Simulation summary

Compound & Symmetry & Functional & Result \\
\hline
FeGeMoO₆ & P4₂nm, no. 102 & r²SCAN+SOC & orbital moments (spins along c, Fe) 0.015 μB; orbital moments (spins along c, Mo) -0.034 μB; orbital moments (spins along a, Fe) 0.013 μB; orbital moments (spins along a, Mo) -0.026 μB \\
CrIrPt₂ & P4/mmm, no. 123 & r²SCAN+SOC & orbital moments (spins along c, Cr) 0.123 μB; orbital moments (spins along c, Pt) 0.047 μB; orbital moments (spins along a, Cr) 0.087 μB; orbital moments (spins along a, Pt) 0.049 μB \\
RaVSe₃ & Cmc2₁, no. 36 & r²SCAN+SOC & orbital moments (spins along c, V) -0.019 μB; orbital moments (spins along a, V) -0.008 μB \\
copper(II) nitrate (Cu(NO₃)₂) & P1̄, no. 2 & r²SCAN+SOC & orbital moments (spins along [−0.51 1 0.85], Cu) 0.028 μB; orbital moments (spins along [1 0.30 0.65], Cu) 0.032 μB \\
FrBa₂Cr₂F₁₁ & I4/mmm, no. 139 & r²SCAN+SOC & orbital moments (spins along c, Cr) -0.025 μB; orbital moments (spins along a, Cr) -0.026 μB \\
CoNi₅As & P4/mmm, no. 123 & r²SCAN+SOC & orbital moments (spins along c, Co) 0.086 μB; orbital moments (spins along a, Co) 0.077 μB \\
Tl2TcCl6 & Fm-3m & r²SCAN+SOC & orbital moments (spins along c, Cl) 0.002 μB; orbital moments (spins along a, Cl) 0.002 μB \\
2H-vanadium diselenide & - & r²SCAN+SOC & orbital moments (spins along c, V) -0.009 μB; orbital moments (spins along c, Se) 0.002 μB; orbital moments (spins along a, V) 0.004 μB; orbital moments (spins along a, Se) 0.003 μB \\
V₂Ru₃Ga & P4/mmm, no. 123 & r²SCAN+SOC & orbital moments (spins along c, V) 0.002 μB; orbital moments (spins along a, V) -0.002 μB \\
Ti₂FeNi & P4/mmm, no. 123 & r²SCAN+SOC & orbital moments (spins along c, Ti) -0.008 μB; orbital moments (spins along c, Ni) 0.007 μB; orbital moments (spins along a, Ti) -0.008 μB; orbital moments (spins along a, Ni) 0.012 μB \\
FeTi₃S₆ & R3̄, no. 148 & r²SCAN+SOC & orbital moments (spins along c, Fe) 0.083 μB; orbital moments (spins along a, Fe) 0.054 μB \\
RhPt9Cu2 & P4/mmm & r²SCAN+SOC & orbital moments (spins along c, Cu) -0.010 μB; orbital moments (spins along a, Cu) -0.007 μB \\
Fe₆CN & R3̄, no. 148 & r²SCAN+SOC & orbital moments (spins along c, N) -0.003 μB; orbital moments (spins along a, N) -0.003 μB \\
MnFeNiSn & F-43m & r²SCAN+SOC & orbital moments (spins along a, Mn) 0.012 μB; orbital moments (spins along a, Fe) 0.033 μB; orbital moments (spins along a, Ni) 0.025 μB \\
VRhSb & F-43m & r²SCAN+SOC & orbital moments (spins along c, V) -0.033 μB; orbital moments (spins along a, V) -0.027 μB \\
Na₂LiCrBr₆ & R3, no. 146 & r²SCAN+SOC & orbital moments (spins along c, Cr) 0.013 μB; orbital moments (spins along a, Cr) 0.013 μB \\